DFT results

Measurements on Ba2PaPuO6 (cubic, Fm-3m) find a density of 8.34 g/cm³. DFT (r2SCAN) predicts that Ba$_{2}$PaPuO$_{6}$ (P2$_{1}$/c) has an energy above the convex hull of 0.0 meV atom⁻¹, a cohesive energy (E$_{coh}$) of 6.58 eV atom⁻¹, a density of 8.08 g/cm3 and a formation enthalpy with spin-orbit coupling of -3.514 eV atom⁻¹.
r2SCAN+rVV10 gives CaGd$_{2}$Po$_{4}$ (P2/m) an energy above the convex hull of 15 meV atom⁻¹, a cohesive energy (E$_{coh}$) of 4.33 eV atom⁻¹, a density of 7.65 g/cm3 and a formation enthalpy with spin-orbit coupling of -1.281 eV atom⁻¹.